Calculated properties

| formula | space group | case | functional | remark | result | experiment |
|---|---|---|---|---|---|---|
| Zr2ZnC | Cmcm | (001) surface, 9.1 Å film | GGA-PBEsol | - | surface energy 1.78 J/m2 | - |
| Ag2GeTe3 | Cmc21 | at 300 K | r2SCAN+rVV10 | - | cubic forces at classical thermal displacements percent of harmonic 25; four phonon percent of heat carrying phonons scattering 30; tunnelling percent of conductivity 21 | - |
| chalcopyrite copper aluminum diselenide | I-42d | (100) in-plane biaxial strain of -1.5% | HSE | - | calculated smallest direct gap 2.351 eV; hole mass (harmonic mean over directions) 0.471 m_e; energy relative to the unstrained cell 2.890 meV/atom; mean in-plane stress, positive in tension -1.299 GPa | unstrained CuAlSe2 (chalcopyrite, I-42d): band gap 2.67 eV |
| orthorhombic CaTi2O5 | Pmmn | - | HSE | - | calculated least direct gap 4.83 eV | - |
| monoclinic RhPd2Ga8 | C2/m | - | r²SCAN | - | plasma frequency 5.10 eV; rms Fermi velocity 7.15 ×10⁵ m/s; resistivity times mean free path 14.6 ×10⁻¹⁶ Ω m²; lowest plasma frequency 4.10 eV; highest plasma frequency 6.06 eV; resistivity times mean free path along best axis 11.5 ×10⁻¹⁶ Ω m² | - |
| tetragonal ScRh4In3 | I4/mmm | - | r²SCAN | - | mean interband ε2 from 800 to 2500 nm 23 | - |
| fcc Cu(111) on top of trirutile ZnSb2O6(100) | - | - | r2SCAN+rVV10 | this method failed a lab check: work of separation | work of separation 1.64 J/m² | - |
| orthorhombic Ga2Al2PAs3 | Fmm2 | (001) in-plane biaxial strain of +0.75% | r2SCAN+D4 | - | volume 22.1 Å³/atom | - |
| P43212 SiO2(100) on P-3m1 Ge2Sb2Te5(0001) | - | - | r2SCAN+rVV10 | - | work of separation 0.52 J/m²; shortest distance across 2.17 Å; interface dipole 1.49 eV | - |
| tetragonal WFe3Ni4 | I4/mmm | - | OFR2 | - | density of states within about 0.2 eV of the Fermi level 0.684 states/eV per atom; spin polarisation near the Fermi level -4.35 %; largest spin moment on one atom 2.693 μB | - |
| Ba2MgF6 | I4/mmm | - | r2SCAN+U ΔSCF, scaled to measurement | - | estimated energy of Ce³⁺'s lowest 4f-5d absorption 4.09 eV | - |
| orthorhombic Sc2Ag | Pnma | - | r²SCAN | - | elastic constant (C44) 44.3 GPa; elastic constant (C55) 14.2 GPa; elastic constant (C66) 37.8 GPa | - |